DFT results

Task: estimate the EAM (force field) result for Ni2Pt7 (Fmmm).
Answer: unit cell volume 504.7 Å³ and number of formula units Z 4

Task: estimate the PBE result for InBN2 (R3m).
Answer: unit cell volume (hexagonal axes, Z = 3) 129.3 Å³ and volume per atom 10.77 Å³

Task: estimate the MACE-MPA-0 (machine-learned potential) result for tetragonal Au4Cu (No. 139).
Answer: unit cell volume 169.0 Å³ and number of atoms in the cell 10

Task: estimate the vdW-DF-cx result for orthorhombic CaAgAsO4 (No. 63).
Answer: unit cell volume 390.2 Å³, number of atoms in the cell 28 and volume per atom 13.94 Å³

Task: estimate the r²SCAN result for cubic ordered Hg0.25Zn0.75Se (No. 215).
Answer: unit cell volume (8 atoms) 194.3 Å³

Task: estimate the r²SCAN result for Co3Pd (Immm).
Answer: unit cell volume (8 atoms) 96.16 Å³

Q: What does PBEsol give for orthorhombic Ga3Y2Sb5 (No. 44)?
A: The unit cell volume is 589.8 Å³ and the number of formula units Z is 2.

Task: estimate the r²SCAN+D3(BJ) result for rhombohedral Ag2Zn3 (No. 166).
Answer: unit cell volume (hexagonal axes, 15 atoms) 223.3 Å³ and volume per atom 14.89 Å³

Q: What does PET-OMat-S (machine-learned potential) give for monoclinic CoRuGeSi (No. 6)?
A: The unit cell volume (8 atoms) is 108.2 Å³.

Task: estimate the LDA result for trigonal Cd3Mg3S4Se2 (No. 156).
Answer: unit cell volume 294.7 Å³ and number of formula units Z 1

Task: estimate the r²SCAN result for monoclinic Mg4BeSi10O25 (No. 9).
Answer: unit cell volume (Z = 4) 2149 Å³ and volume per atom 13.43 Å³

Q: What does PBE give for rhombohedral Ba2LaTaO6 (No. 148)?
A: The unit cell volume (hexagonal axes, Z = 3) is 497.1 Å³.

Task: estimate the r²SCAN result for orthorhombic NaCrPaS4 (No. 74).
Answer: unit cell volume 645.1 Å³ and number of formula units Z 4

Q: What does r²SCAN+D3(BJ) give for monoclinic Sc6AlN7 (No. 12)?
A: The unit cell volume is 303.9 Å³ and the number of atoms in the cell is 28.

Task: estimate the HSE06 result for β-tridymite silicon(IV) oxide (No. 194).
Answer: unit cell volume (12 atoms) 202.4 Å³ and volume per atom 16.87 Å³

Task: estimate the PBEsol result for orthorhombic iron monoantimonide (No. 63).
Answer: unit cell volume 134.5 Å³, number of formula units Z 4 and volume per atom 16.81 Å³

Q: What does r²SCAN give for K2Co(CO3)2 (R-3m)?
A: The unit cell volume (hexagonal axes) is 395.7 Å³ and the number of formula units Z is 3.

Q: What does PBEsol give for monoclinic Co2AgCu2Al5 (No. 8)?
A: The unit cell volume (Z = 2) is 272.9 Å³.

Task: estimate the PBE result for ScAuGe (F-43m).
Answer: unit cell volume 248.0 Å³ and number of atoms in the cell 12

Q: What does r²SCAN+U give for triclinic V2O3F3 (No. 1)?
A: The unit cell volume (Z = 1) is 99.76 Å³.

Task: estimate the r²SCAN result for monoclinic Ba3(SeO3)2Br2 (No. 15).
Answer: unit cell volume (Z = 4) 1158 Å³

Q: What does MACE-MPA-0 (machine-learned potential) give for hexagonal Au2BiSn (No. 187)?
A: The unit cell volume (Z = 1) is 100.8 Å³.

Q: What does PET-OMat-S+D3(BJ) (machine-learned potential) give for wurtzite gallium mononitride (No. 186)?
A: The unit cell volume (Z = 2) is 46.06 Å³.

Q: What does HSEsol give for tetragonal MgZrRh (No. 129)?
A: The unit cell volume is 106.2 Å³ and the number of atoms in the cell is 6.